DFT results

1. Ca₂RhSb₂ (#12): r²SCAN+rVV10 hull distance 69 meV atom⁻¹, cohesive energy 4.12 eV per atom, density of states at the Fermi energy 0.44 per eV per atom, bare Sommerfeld coefficient 5.25 mJ/(mol K²), density 5.74 g/cm3, formation energy with SOC -0.946 eV per atom
2. Cu₂Ag₇ (#139): r²SCAN hull distance 58 meV atom⁻¹, cohesive energy 3.04 eV per atom, density of states at the Fermi energy 0.26 per eV per atom, bare Sommerfeld coefficient 5.58 mJ/(mol K²), density 10.18 g/cm3
3. Y₂PdPtIn₄ (#38): r²SCAN hull distance 9 meV atom⁻¹, cohesive energy 4.28 eV per atom, density of states at the Fermi energy 0.38 per eV per atom, bare Sommerfeld coefficient 7.20 mJ/(mol K²), density 8.86 g/cm3, formation energy with SOC -0.821 eV per atom
4. Mn₂RuRh₉ (#123): r²SCAN hull distance 14 meV atom⁻¹, cohesive energy 5.29 eV per atom, density of states at the Fermi energy 1.01 per eV per atom, bare Sommerfeld coefficient 28.4 mJ/(mol K²), density 11.48 g/cm3
5. PdVO4 (I41md): r²SCAN hull distance 89 meV atom⁻¹, cohesive energy 4.93 eV per atom, density of states at the Fermi energy 0.03 per eV per atom, bare Sommerfeld coefficient 0.42 mJ/(mol K²), density 5.98 g/cm3
6. AgSb2As (P4mm): r²SCAN hull distance 129 meV atom⁻¹, cohesive energy 2.58 eV per atom, density of states at the Fermi energy 0.35 per eV per atom, bare Sommerfeld coefficient 3.36 mJ/(mol K²), density 7.28 g/cm3, formation energy with SOC 0.127 eV per atom
7. Nb2WB2 (P4/mbm): r²SCAN hull distance 0.0 meV atom⁻¹, cohesive energy 7.33 eV per atom, density of states at the Fermi energy 0.25 per eV per atom, bare Sommerfeld coefficient 2.95 mJ/(mol K²), density 10.6 g/cm3, formation energy with SOC -0.682 eV per atom
8. SrZnSn₃ (#107): r²SCAN hull distance 89 meV atom⁻¹, cohesive energy 2.90 eV per atom, density of states at the Fermi energy 0.35 per eV per atom, bare Sommerfeld coefficient 4.10 mJ/(mol K²), density 6.09 g/cm3, formation energy with SOC -0.292 eV per atom
9. Mn6Ga2N (P4/mmm): r²SCAN hull distance 17 meV atom⁻¹, cohesive energy 3.60 eV per atom, density of states at the Fermi energy 0.61 per eV per atom, bare Sommerfeld coefficient 12.87 mJ/(mol K²), density 6.54 g/cm3
10. La₂Rh₄PtB₄ (#69): r²SCAN hull distance 47 meV atom⁻¹, cohesive energy 6.21 eV per atom, density of states at the Fermi energy 0.42 per eV per atom, bare Sommerfeld coefficient 11.0 mJ/(mol K²), density 9.67 g/cm3, formation energy with SOC -0.743 eV per atom
11. La₄AuGeN (#63): r²SCAN hull distance 57 meV atom⁻¹, cohesive energy 4.96 eV per atom, density of states at the Fermi energy 0.16 per eV per atom, bare Sommerfeld coefficient 2.66 mJ/(mol K²), density 7.20 g/cm3, formation energy with SOC -0.999 eV per atom
12. Mn₂Ge (#194): r²SCAN hull distance 29 meV atom⁻¹, cohesive energy 3.60 eV per atom, density of states at the Fermi energy 0.41 per eV per atom, bare Sommerfeld coefficient 2.91 mJ/(mol K²), density 7.00 g/cm3
13. La₃ON₂ (#71): r²SCAN hull distance 0.0 meV atom⁻¹, cohesive energy 6.15 eV per atom, density of states at the Fermi energy 0.24 per eV per atom, bare Sommerfeld coefficient 3.36 mJ/(mol K²), density 7.06 g/cm3
14. TiNbCo (#63): r²SCAN hull distance 104 meV atom⁻¹, cohesive energy 5.45 eV per atom, density of states at the Fermi energy 0.46 per eV per atom, bare Sommerfeld coefficient 3.24 mJ/(mol K²), density 7.26 g/cm3
15. LaPd2Sn2 (C2/m): r²SCAN hull distance 29 meV atom⁻¹, cohesive energy 4.56 eV per atom, density of states at the Fermi energy 0.50 per eV per atom, bare Sommerfeld coefficient 5.95 mJ/(mol K²), density 8.46 g/cm3, formation energy with SOC -0.830 eV per atom
16. ScTi₃Pd₆ (#11): r²SCAN hull distance 27 meV atom⁻¹, cohesive energy 4.93 eV per atom, density of states at the Fermi energy 0.63 per eV per atom, bare Sommerfeld coefficient 15.0 mJ/(mol K²), density 8.79 g/cm3